r2SCAN+U+rVV10 predicts that TiVI6 (space group P-31m) has a volume of the unit cell (8 atoms) of 288.3 Å³.